Crystal & Space group & Theory & Remark & log-log slope of magnetic moment versus volume & Hydrostatic bulk modulus [GPa] \\
\hline
Nd$_{4}$Mg$_{3}$Co$_{2}$ & P2/m & DFT-r2SCAN & 4f moments left out & 1.08 & 40.4 \\
Sr$_{4}$Ag$_{2}$Mn$_{3}$O$_{8}$Se$_{2}$ & I4/mmm & DFT-r2SCAN & - & 0.22 & 101 \\